* NiAlTe (R3m): r²SCAN+rVV10 resistivity times mean free path along worst axis 69.2 ×10⁻¹⁶ Ω m²
* tetragonal VMnRu$_{2}$ (No. 123): r²SCAN resistivity times mean free path along worst axis 19.6 ×10⁻¹⁶ Ω m²
* orthorhombic SrCaAuSi$_{3}$ (No. 69): r²SCAN resistivity times mean free path along worst axis 115 ×10⁻¹⁶ Ω m²
* La2RhZn4Ga3 (P-4m2): r²SCAN resistivity times mean free path along worst axis 21.9 ×10⁻¹⁶ Ω m²
* monoclinic Cr$_{2}$Co$_{5}$Ni$_{4}$ (No. 12): r²SCAN resistivity times mean free path along worst axis 19.5 ×10⁻¹⁶ Ω m², spin polarisation of current 31 %
* hexagonal GdCu$_{5}$ (No. 191): r²SCAN resistivity times mean free path along worst axis 12.7 ×10⁻¹⁶ Ω m², spin polarisation of current 12 %
* trigonal Eu$_{5}$Nb$_{4}$O$_{15}$ (No. 164): r²SCAN resistivity times mean free path along worst axis 717 ×10⁻¹⁶ Ω m², spin polarisation of current 65 %
* trigonal Y$_{3}$AgGa$_{2}$ (No. 164): r²SCAN resistivity times mean free path along worst axis 35.1 ×10⁻¹⁶ Ω m²